First-principles data

compound  space group  case  theory  remark  result
K4CuSi2O7  P-1, triclinic  -  r2SCAN+U  -  ⟨V_Bader⟩(K) 20.0 Å3; ⟨V_Bader⟩(Cu) 14.6 Å3; ⟨V_Bader⟩(Si) 2.8 Å3; ⟨V_Bader⟩(O) 18.0 Å3
Li2PuSnBr8  P-1, triclinic  -  r2SCAN+rVV10  -  mean atomic volume 30.8 Å3/atom
Ni3CoTe8  C2/m  -  r2SCAN+rVV10  -  imaginary part of the interband dielectric function at 0.5 eV 52; imaginary part of the interband dielectric function at 0.75 eV 41; imaginary part of the interband dielectric function at 1 eV 33; imaginary part of the interband dielectric function at 1.25 eV 33; imaginary part of the interband dielectric function at 1.5 eV 29; imaginary part of the interband dielectric function at 2 eV 22
ordered Hf0.5Zr1.5Cu  P4mm, tetragonal  -  HSE06  -  formation energy from the elements -0.13 eV per atom
NbAuAl  P-6m2, hexagonal  -  r2SCAN  -  Drude plasma frequency 3.01 eV; Fermi-surface rms average of v_F 2.99 ×10⁵ m/s; ρλ 17.2 ×10⁻¹⁶ Ω m²; minimum plasma frequency 2.81 eV; maximum plasma energy ħω_p 3.10 eV; electrical resistivity times electron mean free path (ρ·λ) for transport along the best axis 16.4 ×10⁻¹⁶ Ω m²
Sr3Ni4P4  Immm, orthorhombic  -  r2SCAN  -  imaginary part of the interband dielectric function at 3 eV 6.3; imaginary part of the interband dielectric function at 5 eV 6.4
Sm(SeO3)Cl  Pnma, orthorhombic  magnesium-for-samarium substitution, assuming phase equilibrium with the bulk decomposition products  r2SCAN with HSE06 band edges  further charges may be stable  E_form at the VBM (q = 0) 2.25 eV; E_form at the VBM (q = -1) 3.73 eV
Ca3Ga2P4  C2/c, monoclinic  calcium vacancy defect, 8f site at (0.12, 0.37, 0.98)  r2SCAN with HSE06 band edges  -  (0/1-) acceptor level above the valence band 0.01 eV; (0/1-) acceptor level below the conduction band 1.67 eV; (1-/2-) double acceptor level above the valence band 0.06 eV; (1-/2-) double acceptor level below the conduction band 1.63 eV
Nb3Co2NiSi3  P3m1, trigonal  under uniaxial strain of +2% in the [0001] direction, other dimensions fixed  PBEsol  -  computed energy band gap 0.00 eV
Y2ZnRhO6  P21/c  -  r2SCAN  -  electron DOS effective mass 17 m_0; conduction band effective density of states N_c at 300 K 1.8e+21 cm^-3; ΔE to next CB (same spin) 0.00 eV; m_h 6.6 m_0; m_dh* 11 m_0; N_v at 300 K 9.5e+20 cm^-3
Fe2CoZnN  P4/mmm, tetragonal  -  r2SCAN + SOC  -  orbital magnetic moment of cobalt with spins along c 0.098 Bohr magnetons; orbital magnetic moment of nitrogen with spins along c 0.002 Bohr magnetons; m_orb(Co) for M ∥ a 0.035 Bohr magnetons; m_orb(N) for M ∥ a 0.002 Bohr magnetons
Ir3Sn7  Im-3m, cubic  (111) surface plane  r2SCAN  -  specific surface energy 0.78 J m-2
beta1-Cu3Al  Fm-3m  dilute P solute  r2SCAN  it replaces Al; with a chemical potential of -0.61 eV for the replaced atom  solution energy relative to the elemental solute 0.39 eV
Rb2TiF8  C2/m, monoclinic  -  r2SCAN  -  magnitude of C_Q(Ti) 10.1 MHz; highest ν_NQR(Ti) 2.15 MHz
Hf2ZrNbN3  R3m, rhombohedral  -  PET-OMat-S (machine-learned potential)  doubtful: the cell is unstable against strain in DFT  modulus of rigidity (Hill average) 86.75 GPa; VRH Young's modulus 227.9 GPa; elastic stiffness c11 350.5 GPa; elastic stiffness c12 127.2 GPa; elastic stiffness c13 131.9 GPa; elastic stiffness c33 353.7 GPa
Sr2CAs2BrI  Cm, monoclinic  -  PBEsol  doubtful  ε(0) 12.4